Calculated properties

Calculations on tin replacing indium in InGa3O6 [Cm] with r²SCAN with HSE06 band edges (remark: The perfect crystal gains by a distortion that a defect or a carrier set off in another calculation, so it is probably unstable at 0 K, and these numbers are for the undistorted form) yield an ε(0/1+) − Ev of 3.33 eV and an Ec − ε(0/1+) of 0.02 eV.